First-principles data

| Compound | Space group | Theory | Result |
|---|---|---|---|
| tetragonal Pd2Pt6Al | P42/mnm | r²SCAN | Fermi-level density of states g(EF) in the presence of SOC 1.01 per eV per atom |
| orthorhombic Y2CuP | Amm2 | r²SCAN | magnetic moment at the Cu site 0.04 μ_B |